YPd14In (P4/mmm) by r²SCAN -> Re(ε) at 633 nm -10, ε″(633 nm) 18
PbAc2NiO6 (C2/m) by r2SCAN+U -> heat of formation -2.48 eV/atom